Computed values

Crystal	Symmetry	Case	Method	Remark	Surface energy [J m⁻²]
Sc₄C₃ (310)	I4̄3d	-	r2SCAN+rVV10	may be polar	2.17
HfTe (112)	I4₁md	-	r²SCAN	-	1.08
MgZn3Te4	I-42m	(110) surface	r2SCAN+rVV10	-	0.44
Tm₂Au₂In (201)	P4/mbm	top layer Au, then Tm	r²SCAN	-	1.11
Ca₃PdIn₃Sn₂ (101̄0)	P6̄2m	13.1-Å-thick slab	HSE03	doubtful: it includes the strain energy of another functional's geometry	0.75
LaY6MoSi8O28	P1	(011) surface	r²SCAN	-	1.17
CuSn₂As₃ (001)	Cc	-	r²SCAN	-	0.66
CaNdMgTaO₆ (111)	Pc	-	r²SCAN	-	1.50